Computed values

* CeYPaO6 in Imm2: r2SCAN, quasi-harmonic to first order, at constant pressure, with the electrons' part, if any r2SCAN isobaric heat capacity at 300 K 185.4 J/(mol K)